Simulation summary

r2SCAN meta-GGA run on Zn12InGa7 [R-3m] finished: maximum ρλ over the transport axes = 14.6 ×10⁻¹⁶ Ω m²
r2SCAN meta-GGA run on LiAc2Pt4Si3 [P-4m2] finished: maximum ρλ over the transport axes = 31.9 ×10⁻¹⁶ Ω m²
r2SCAN meta-GGA run on TiPdSi [P21/m] finished: maximum ρλ over the transport axes = 66.7 ×10⁻¹⁶ Ω m²
r2SCAN meta-GGA run on MgZn2In [P4/mmm] finished: maximum ρλ over the transport axes = 8.25 ×10⁻¹⁶ Ω m²
r2SCAN meta-GGA run on Y2NiAu [P21/m] finished: maximum ρλ over the transport axes = 26.7 ×10⁻¹⁶ Ω m²
r2SCAN meta-GGA run on Hf4TaC5 [R-3m] finished: maximum ρλ over the transport axes = 20.9 ×10⁻¹⁶ Ω m²
r2SCAN meta-GGA run on Y2SnC [R-3m] finished: maximum ρλ over the transport axes = 120 ×10⁻¹⁶ Ω m²
r2SCAN meta-GGA run on ScMg14Ag [P4/mmm] finished: maximum ρλ over the transport axes = 20.5 ×10⁻¹⁶ Ω m²